Li2Ba3Cd2As4 (P-3m1) by r2SCAN+rVV10 -> hole eff. mass (ab plane) 0.44 m₀, mh* (∥ c) 0.71 m₀
Rb4CuAgP2 (C2/m) by r2SCAN+rVV10 -> hole effective mass perpendicular to the bc plane 2.5 m₀, mh* (∥ b) 3.3 m₀, mh* (∥ c) 4.1 m₀
C13H12O2S2 (P21) by r2SCAN+rVV10 -> hole effective mass along the a axis 2.8 m₀, mh* (∥ b) 9.7 m₀
NaLaHgF6 (P3) by r2SCAN meta-GGA -> hole eff. mass (ab plane) 6.8 m₀, mh* (∥ c) 5.7 m₀
C5H14AsF3O2P2 (P-1) by r2SCAN+rVV10 -> hole eff. mass (5° from c) 1.9 m₀, effective hole mass at 8 degrees from the direction perpendicular to the a–c plane 7.2 m₀, hole eff. mass (16° from a) 20 m₀
K3BN2 (R-3c) by r2SCAN meta-GGA -> hole eff. mass (ab plane) 12 m₀, mh* (∥ c) 5.4 m₀
Tl2PdI2Cl4 (C2/m) by r2SCAN+rVV10 -> hole effective mass at 7° from the a* axis 0.096 m₀, hole eff. mass (7° from c) 7.2 m₀, mh* (∥ b) 12 m₀
Ti3Pt4Bi2Sb2 (I-42m) by r2SCAN meta-GGA -> hole eff. mass (ab plane) 0.41 m₀
YInTeS (R3m) by r2SCAN+rVV10 -> hole eff. mass (ab plane) 0.47 m₀, mh* (∥ c) 0.17 m₀
sidorenkite (sodium manganese carbonophosphate) by r2SCAN+U -> mh* (∥ b) 35 m₀
TlAlS2 (C2/c) by r2SCAN+rVV10 -> hole effective mass at 3° from the normal to the ab plane 0.27 m₀, hole effective mass perpendicular to that direction 0.97 m₀
Rb2TaTe3 (P-1) by r2SCAN+rVV10 -> hole eff. mass (10° from a) 2.8 m₀, effective hole mass at 10 degrees from the direction perpendicular to the a–c plane 7.2 m₀, hole effective mass at 11° from the normal to the ab plane 9.1 m₀